Computed values

* AlGa2In2N5 (Imm2, No. 44): GFN1-xTB (tight binding) unit cell volume 287.3 Å³, number of formula units Z 2, volume per atom 14.37 Å³
* CaSr4 (C2/m, No. 12): r2SCAN unit cell volume 537.6 Å³, number of formula units Z 2
* SnMo2ReS8 (P3m1): PBE+D3(BJ) unit cell volume (Z = 1) 221.4 Å³
* Hg4Se3Te (P3m1, No. 156): SevenNet-0+D3(BJ) (machine-learned potential) unit cell volume 247.8 Å³, number of formula units Z 1
* Ag2GeHgS4 (Pc, No. 7): r2SCAN unit cell volume 370.7 Å³, number of formula units Z 2, volume per atom 23.17 Å³
* OsOF2 (Cmc21): r2SCAN+rVV10 unit cell volume (Z = 4) 190.9 Å³
* MoNi2 (P6/mmm): r2SCAN+rVV10 unit cell volume 35.65 Å³, number of atoms in the cell 3
* InPtS4 (P3, No. 143): r2SCAN+rVV10 unit cell volume 1624 Å³, number of atoms in the cell 72, volume per atom 22.56 Å³
* LiCuAg2ZrSe4 (P-42m): HSE06 unit cell volume 225.5 Å³, number of formula units Z 1
* CuFe2Ni3 (P4/mmm, No. 123): SevenNet-l3i5 (machine-learned potential) unit cell volume 68.97 Å³, number of atoms in the cell 6
* BaLuO8P2 (P-3m1, No. 164): PBEsol unit cell volume (Z = 1) 186.1 Å³, volume per atom 15.51 Å³
* BiBr2O2Sb (Imma, No. 74): SevenNet-l3i5+D3(BJ) (machine-learned potential) unit cell volume (Z = 4) 489.2 Å³
* rutile hafnia: SevenNet-l3i5 (machine-learned potential) unit cell volume (Z = 2) 76.34 Å³, volume per atom 12.72 Å³
* In2O3 (Pnma): PBEsol unit cell volume (Z = 4) 237.8 Å³
* O2PbV (R-3m, No. 166): MACE-MPA-0 (machine-learned potential) unit cell volume (hexagonal axes) 180.5 Å³, number of atoms in the cell 12
* Ge4Ir3La2Nb (P-4m2, No. 115): r2SCAN unit cell volume (10 atoms) 193.6 Å³